First-principles data

According to DFT-r2SCAN, Sc6Cu4AlIn (Cmmm) has a unit cell volume (24 atoms) of 440.5 Å³.
According to rMS-RPBEl, orthorhombic FeMnNb (Imma) has a unit-cell volume (Z = 4) of 151.8 Å³.
According to DFT-HSE06, tetragonal CoMo₂ (I4/mcm) has a volume of the conventional unit cell (12 atoms) of 163.3 Å³ and a volume per atom of 13.61 Å³.
According to r2SCAN+U, triclinic Ir₈Ni₇MgLa₁₆O₄₈ (P-1) has a unit cell volume of 995.2 Å³ and a number of atoms in the cell of 80.
According to vdW-DF-cx, rhombohedral AlGa₂B₂Sb₅ (R3m) has a unit-cell volume (hexagonal axes) of 748.3 Å³, a number of formula units Z of 3 and a volume per atom of 24.94 Å³.
According to PET-OMAD-S (machine-learned potential), Ti4SiCN (Cmc21) has a unit cell volume (28 atoms) of 338.8 Å³.
At the SevenNet-l3i5 (machine-learned potential) level, monoclinic SnAu₉ (C2/m) shows a unit-cell volume (Z = 2) of 375.5 Å³ and a volume per atom of 18.77 Å³.
According to r2SCAN+rVV10, tetragonal Mg₂BaN₂ (I4/mmm) has a volume of the conventional unit cell (Z = 2) of 156.2 Å³ and a volume per atom of 15.62 Å³.
At the DFT-r2SCAN level, orthorhombic AlLa₃Mg₂O₈ (Amm2) shows a unit cell volume (28 atoms) of 361.9 Å³ and a volume per atom of 12.93 Å³.
At the rigid-ion Morse (force field) level, wurtzite MgO (P63mc) shows a unit cell volume (4 atoms) of 48.24 Å³.
According to DFT-r2SCAN, orthorhombic SrP₅ (Pnma) has a unit-cell volume (Z = 4) of 518.9 Å³.
At the HSE06+D3 level, monoclinic CdAg₂SiTe₃S (Cm) shows a unit cell volume (Z = 2) of 439.7 Å³.
According to r2SCAN+rVV10, orthorhombic Rb₂As₃ (Fmmm) has a volume of the conventional unit cell of 1379 Å³ and a number of atoms in the cell of 40.
According to MACE-MPA-0 (machine-learned potential), rhombohedral VTiC₂ (R-3m) has a unit cell volume (hexagonal axes) of 113.8 Å³ and a number of atoms in the cell of 12.
At the PBEsol+D3(BJ) level, tetragonal Mg₂SeTe (P-4m2) shows a volume of the unit cell of 114.3 Å³ and a number of atoms in the cell of 4.
At the rMS-RPBEl level, orthorhombic AgScBaS₂Se (Cmcm) shows a unit cell volume (24 atoms) of 591.0 Å³ and a volume per atom of 24.63 Å³.
According to DFT-PBE, Co23B3C3 (R3m) has a unit cell volume (hexagonal axes) of 832.6 Å³ and a number of atoms in the cell of 87.
At the r2SCAN+U level, tetragonal Fe₆BaK₂O₁₁ (P4bm) shows a unit cell volume (Z = 2) of 628.8 Å³.
At the r2SCAN+rVV10 level, orthorhombic HgMnS₂ (Pmc2₁) (remark: not the ground state) shows a conventional cell volume (Z = 2) of 188.6 Å³ and a volume per atom of 23.58 Å³.
According to r2SCAN+rVV10, triclinic Ga₂Cs₄Se₅ (P-1) has a unit cell volume of 779.7 Å³ and a number of atoms in the cell of 22.
According to r2SCAN+rVV10, rhombohedral AuBaH₃ (R3m) has a volume of the unit cell (hexagonal axes, 15 atoms) of 238.3 Å³.
At the r2SCAN+rVV10 level, monoclinic C₁₄H₁₉NO (Pc) shows a unit-cell volume (70 atoms) of 574.0 Å³.
According to PET-OMat-S (machine-learned potential), rhombohedral CrCdF₆ (R-3) has a cell volume (hexagonal axes, Z = 3) of 366.1 Å³ and a volume per atom of 15.26 Å³.
At the DFT-PBEsol level, tetragonal ZnRb₂Cl₂Br₂ (I4/mmm) shows a unit cell volume of 412.0 Å³, a number of atoms in the cell of 14 and a volume per atom of 29.43 Å³.
According to r2SCAN+rVV10, tetragonal ZnMoNbTi (P4mm) has a conventional cell volume (Z = 1) of 63.97 Å³.
According to r2SCAN+rVV10, rhombohedral InSc₂S (R-3m) has a conventional cell volume (hexagonal axes) of 247.9 Å³ and a number of formula units Z of 3.
According to DFT-HSE06, monoclinic Sc₂Y₂Se₃S (Pm) has a unit-cell volume of 170.5 Å³ and a number of formula units Z of 1.
At the PET-MAD-S 1.6 (machine-learned potential) level, PbAl2 (Immm) shows a unit-cell volume of 130.4 Å³, a number of formula units Z of 2 and a volume per atom of 21.74 Å³.
At the r2SCAN+D3(BJ) level, hexagonal In₂O₃ (P6₃/mmc) shows a unit cell volume (Z = 2) of 133.2 Å³.
At the r2SCAN+rVV10 level, monoclinic SnBe₂Ag₂S₅ (P2₁) shows a volume of the conventional unit cell of 387.2 Å³ and a number of atoms in the cell of 20.
According to DFT-r2SCAN, orthorhombic Fe₂GdAsN (Cmcm) has a unit cell volume of 286.0 Å³, a number of formula units Z of 4 and a volume per atom of 14.30 Å³.
At the DFT-PBEsol level, tetragonal BiZrSc (P4/nmm) shows a unit cell volume (Z = 2) of 141.6 Å³.